FeB-type YCu [Pnma] by r2SCAN => imaginary part of the interband dielectric function at 0.5 eV 73, imaginary part of the interband dielectric function at 0.75 eV 56, imaginary part of the interband dielectric function at 1 eV 38, imaginary part of the interband dielectric function at 1.25 eV 30, imaginary part of the interband dielectric function at 1.5 eV 25, imaginary part of the interband dielectric function at 2 eV 13
C1 Fe4 Ga2 Mn2 [P4/mmm, #123] by r2SCAN => imaginary part of the interband dielectric function at 0.5 eV 49, imaginary part of the interband dielectric function at 0.75 eV 38, imaginary part of the interband dielectric function at 1 eV 28, imaginary part of the interband dielectric function at 1.25 eV 24, imaginary part of the interband dielectric function at 1.5 eV 25, imaginary part of the interband dielectric function at 2 eV 20
Na2 Sn3 Te6 [C2/m, #12] by r2SCAN+rVV10 => imaginary part of the interband dielectric function at 0.5 eV 0.41, imaginary part of the interband dielectric function at 0.75 eV 0.48, imaginary part of the interband dielectric function at 1 eV 1.6, imaginary part of the interband dielectric function at 1.25 eV 2.5, imaginary part of the interband dielectric function at 1.5 eV 3.9, imaginary part of the interband dielectric function at 2 eV 6.5
As1 N2 S1 Zr4 [P6̄m2, #187] by r2SCAN => imaginary part of the interband dielectric function at 3 eV 13, imaginary part of the interband dielectric function at 5 eV 6.4